First-principles data

Q: What does r²SCAN+rVV10 give for LaH$_{2}$I (#166)?
A: The volume is 20.7 Å³/atom.